Calculated properties

With WC, we obtain for Mn<sub>2</sub>Cd<sub>2</sub>O<sub>7</sub> [Fd-3m] (remark: another spin order may be lower) a net moment of 4.00 μB per formula unit.